Simulation summary

Co8S9Cl60 [P2] by time-dependent r²SCAN -> position of the main maximum of −Im(1/ε) in TD-DFT 23.5 eV
PaP2S6 [R-3] by time-dependent LDA -> position of the main maximum of −Im(1/ε) in TD-DFT 19.4 eV
KAlS2 [I4/mcm] by time-dependent LDA -> position of the main maximum of −Im(1/ε) in TD-DFT 17.7 eV
TcIr2 [Cmcm] by time-dependent r²SCAN -> position of the main maximum of −Im(1/ε) in TD-DFT 31.5 eV
EuAl2O(BO3)2 [R32] by time-dependent LDA -> position of the main maximum of −Im(1/ε) in TD-DFT 24.5 eV
GdThRu6B4 [Pmmm] by time-dependent LDA -> position of the main maximum of −Im(1/ε) in TD-DFT 29.8 eV
TaRuPt4Si [P4/mmm] by time-dependent LDA -> position of the main maximum of −Im(1/ε) in TD-DFT 27.8 eV
perovskite CsCaCl3 by time-dependent r²SCAN -> position of the main maximum of −Im(1/ε) in TD-DFT 21.1 eV